Calculated properties

## lanthanum disilicate (001) with an iron carbide (010) overlayer
r2SCAN+rVV10 results
shortest distance across the interface: 1.91 Å
potential step due to the interface dipole: 0.99 eV

## Cs2TlAs7 (P212121), (100) surface
r2SCAN+rVV10 results
surface energy γ: 0.23 J/m²

## gallium arsenide/In<sub>x</sub>Ga<sub>1−x</sub>As (x = 0.1875) heterostructure, coherently strained to (001)-oriented GaP<sub>0.625</sub>Sb<sub>0.375</sub>
HSE06 with spin–orbit coupling results
conduction band offset (In<sub>0.1875</sub>Ga<sub>0.8125</sub>As relative to GaAs): -0.180 eV
valence band offset (GaAs relative to In<sub>0.1875</sub>Ga<sub>0.8125</sub>As): -0.024 eV
calculated band gap E<sub>g</sub> of GaAs: 1.215 eV
calculated band gap E<sub>g</sub> of In<sub>0.1875</sub>Ga<sub>0.8125</sub>As: 1.011 eV

## Sr3Zn4Ge2 (C2/m)
r²SCAN results
elastic tensor component C<sub>11</sub>: 79.6 GPa
elastic tensor component C<sub>12</sub>: 28.3 GPa
elastic tensor component C<sub>13</sub>: 24.9 GPa
elastic tensor component C<sub>22</sub>: 109 GPa
elastic tensor component C<sub>23</sub>: 25.2 GPa
elastic tensor component C<sub>33</sub>: 92.1 GPa

## CuZnPu2O8 (Cmmm)
r²SCAN results
valence-band effective DOS at room temperature: 2.4e+20 per cm³
VB1–VB2 splitting in the spin channel of the VBM: 0.04 eV
depth of the opposite-spin valence-band top below the VBM: 0.41 eV

## TlZnPO4 (P21)
r²SCAN results
remark: signs depend on the cell's orientation
r<sub>22</sub>: -1.91 pm/V
r<sub>43</sub>: 1.30 pm/V
r<sub>32</sub>: 1.15 pm/V
r<sub>41</sub>: 0.61 pm/V
r<sub>12</sub>: 0.57 pm/V
r<sub>52</sub>: -0.46 pm/V

## FeAsSe (P21/c)
r²SCAN results
ω<sub>LO</sub>,max: 374 1/cm

## NbTl<sub>2</sub>Cl<sub>6</sub> (I4/mmm, No. 139)
r2SCAN+rVV10 results
avg. Bader vol. (Tl): 30.0 Å³
avg. Bader vol. (Nb): 11.8 Å³
avg. Bader vol. (Cl): 27.6 Å³

## Rb<sub>4</sub>OSe (Fddd, No. 70)
r2SCAN+rVV10 results
hole effective mass along the b axis: 12 m₀
a-axis hole mass m<sub>h</sub>,a: 20 m₀
hole effective mass along c: 25 m₀

## W<sub>2</sub>TiCoS<sub>6</sub> (Pmmn, No. 59)
r2SCAN+rVV10 results
average volume per atom: 16.3 A^3/atom

## calcium magnesium tungstate (P2<sub>1</sub>/c, No. 14)
r²SCAN results
m<sub>e</sub>*: 2.00 m₀

## Al<sub>3</sub>ScN<sub>4</sub> (Cm, No. 8), antisite Sc on the Al sublattice, Wyckoff site 2a, (x, y, z) = (0.75, 0, 0.42), atomic chemical potentials minimizing the defect formation energy
r2SCAN with HSE06 band edges results
energy of formation for net charge -1 with the electron chemical potential at the VBM: 5.60 eV
energy of formation for net charge -2 with the electron chemical potential at the VBM: 11.22 eV